Simulation summary

At the DFT-r2SCAN level, Zn2ZrGe4O12 (space group P4/nbm) shows a cell volume V (38 atoms) of 437.8 Å³ and a volume per atom of 11.52 Å³.
At the DFT-HSE06 level, Zr₂N₂Te (space group P6₃/mmc) shows a cell volume (Z = 2) of 164.9 Å³.
At the r2SCAN+rVV10 level, Os₂OCl₈ (space group P1̄) shows a unit-cell volume (Z = 1) of 252.9 Å³.
According to PET-OMAD-S (machine-learned potential), SnGe₂Si₂ (space group R3m) has a cell volume (hexagonal axes) of 713.0 Å³ and a number of formula units Z of 6.
At the DFT-r2SCAN level, Na6SnAs (space group P321) shows a volume of the conventional unit cell (Z = 3) of 664.3 Å³ and a volume per atom of 27.68 Å³.
At the MACE-MPA-0 (machine-learned potential) level, Zr₆MnNi (space group I4/mmm) shows a conventional cell volume of 316.4 Å³ and a number of formula units Z of 2.
According to DFT-PBEsol, MgAs₂O₆ (space group Cmmm) has a unit cell volume of 351.9 Å³, a number of atoms in the cell of 36 and a volume per atom of 9.775 Å³.
According to DFT-r2SCAN, Co₂NiAl₃ (space group P3̄m1) has a volume of the conventional unit cell of 69.48 Å³ and a number of atoms in the cell of 6.
According to MACE-MPA-0 (machine-learned potential), Ti2Co (space group I4/mmm) has a unit cell volume (6 atoms) of 86.30 Å³.
According to r2SCAN+rVV10, Er₆PtBr₁₀ (space group P1̄) has a unit cell volume of 512.5 Å³ and a number of formula units Z of 1.
At the SevenNet-0 (machine-learned potential) level, Pb2HfTiO6 (space group P4/mmm) shows a unit cell volume (10 atoms) of 135.0 Å³.
At the OFR2 level, D022 VAl₃ shows a unit cell volume of 114.6 Å³, a number of formula units Z of 2 and a volume per atom of 14.33 Å³.
At the DFT-PBEsol level, B-V₂O₅ shows a cell volume V (28 atoms) of 283.4 Å³.
At the DFT-r2SCAN level, TiNb₃ (space group P4/nmm) shows a volume of the unit cell of 142.3 Å³, a number of formula units Z of 2 and a volume per atom of 17.79 Å³.
At the rVV10 level, BTe (space group Fmm2) shows a volume of the conventional unit cell (16 atoms) of 345.1 Å³.
At the DFT-r2SCAN level, Sc₂O₃ (space group R3̄c) shows a unit cell volume (hexagonal axes, 30 atoms) of 350.1 Å³.